Computed values

compound	symmetry	system	functional	result
BaZnIn2Al	I-4m2	-	DFT (r2SCAN)	closest In–Al contact distance 2.79 Å; closest Zn–In contact distance 2.79 Å; closest Ba–In contact distance 3.63 Å
monoclinic Ba2SnSbAs	P21/m, monoclinic	p-type carriers	HSE06 + spin-orbit coupling	(S²σ/τ)_max at T = 300 K 3.8 ×10¹⁰ W/(m K² s); (S²σ/τ)_max at T = 600 K 9.1 ×10¹⁰ W/(m K² s); (S²σ/τ)_max at T = 900 K 13 ×10¹⁰ W/(m K² s)
triclinic C4H7K3O12P2	P-1, triclinic	-	r2SCAN + spin-orbit coupling	valence-band spin splitting Δ_v 0.00 meV; linear-in-k valence-band spin-splitting parameter 0.00 eV Å; spin-splitting energy ΔE (CB) 0.00 meV; conduction-band spin-splitting coefficient α 0.00 eV Å
orthorhombic CaAu3Bi	Cmcm, orthorhombic	-	DFT (r2SCAN)	Au–Au nearest-neighbor distance 2.67 Å; closest Au–Bi contact distance 3.00 Å; closest Ca–Au contact distance 3.20 Å
CaCoSi2	Cmcm	-	DFT (r2SCAN)	Drude plasma energy ħΩ_p 4.06 eV; rms electron group velocity at E_F 5.53 ×10⁵ m/s; ρ_0λ product 17.3 ×10⁻¹⁶ Ω m²; minimum plasma frequency 3.31 eV; max. plasma freq. 4.93 eV; product of bulk resistivity and mean free path (ρ_0λ) along the optimal axis 12.7 ×10⁻¹⁶ Ω m²
hexagonal SrAg2Zn3	P6/mmm, hexagonal	-	DFT (r2SCAN)	B_0 68 GPa
tetragonal Ni4GeSi	P4/mmm, tetragonal	-	PBEsol+DMFT	largest local d moment surviving at long times in the paramagnet 0.027 μ_B; max. instantaneous d moment 0.983 μ_B; quasiparticle mass enhancement factor m*/m_b 1.211
DyCu4In	F-43m	holes	hybrid DFT (HSE06)	Seebeck coefficient (1e+18 cm⁻³ doping, 300 K) 15 μV K⁻¹; Seebeck coefficient (1e+19 cm⁻³ doping, 300 K) 19 μV K⁻¹; Seebeck coefficient (1e+20 cm⁻³ doping, 300 K) 46 μV K⁻¹; Seebeck coefficient (1e+21 cm⁻³ doping, 300 K) 73 μV K⁻¹
trigonal AcNiTcO6	P312, trigonal	-	r2SCAN+U	T_Curie 2.2 K; mean-field estimate of the ordering temperature 3.3 K; paramagnetic Curie–Weiss temperature 3.3 K; bandwidth of the spin-wave dispersion 1.5 meV; spin-wave stiffness constant D 2.6 meV Å²; exchange stiffness constant A_ex 0.02 pJ/m
cubic Cd3BeS4	P-43m, cubic	-	hybrid DFT (HSE06)	calculated bandgap energy 2.76 eV
trigonal Nb3Co2Cu	P-3m1, trigonal	uniaxially strained by -2% along [11-20]	r2SCAN+rVV10	atomic volume 14.0 Å3/atom
SnW3(PO4)6	P1	119Sn Mössbauer spectrum	DFT (r2SCAN)	tin isomer shift referenced to SnO2 or CaSnO3 -0.34 mm/s; Mössbauer quadrupole splitting of tin -0.12 mm/s; EFG V_zz (Sn) 1.44 ×10²¹ V/m²; quadrupole asymmetry parameter for tin 0.07